Calculated properties

Calculations on K2Ba3Br8 (Cmmm) with r2SCAN+rVV10 yield a formation energy of -2.29 eV/atom.
Calculations on C16H17BrN2O4 (P-1) with r2SCAN+rVV10 yield a formation energy of -0.21 eV/atom.
Calculations on carbon dioxide (Pbcn) with SevenNet-l3i5+D3(BJ) (machine-learned potential) yield a formation energy of -1.31 eV/atom.
With HSE06 hybrid DFT, we obtain for Mg4ZrAg5 (P4/mmm) (remark: doubtful: it includes the strain energy of another functional's geometry) a formation energy of -0.17 eV/atom.
Calculations on TaV6Mo2 (C2/m) with r2SCAN meta-GGA yield a formation energy of -0.06 eV/atom.
Calculations on B35 iron monogermanide with r2SCAN meta-GGA yield a formation energy of 0.01 eV/atom.
Experiment gives GeTe (R3m) a formation enthalpy of -33.5 kJ/mol. With r2SCAN+rVV10, we obtain for germanium monotelluride (P6_3mc) a formation energy of -0.07 eV/atom.
With DFT-LDA, we obtain for Ti2Ni7 (C2/m) (remark: doubtful: it includes the strain energy of another functional's geometry) a formation energy of -0.35 eV/atom.